Computed values

Calculations on wz-AlGaN2 (thickness t = 5 µm, doping N = 1.2 × 10¹⁶ cm⁻³) with DFT-PBEsol yield a formation energy relative to the binaries of 7.9 meV per atom.

Calculations on a 0.65-micron Al3InP4 layer with 3E16/cm³ doping with DFT-PBEsol yield a formation energy relative to the binaries of 8.6 meV per atom.

Calculations on 32 µm of 3C-GaN, doped to 2e15 cm⁻³ with DFT-PBEsol yield a formation energy relative to the binaries of 6.5 meV per atom.

Calculations on GaIn3As3P at −1.15% strain with DFT-PBEsol yield a formation energy relative to the binaries of 33.9 meV per atom.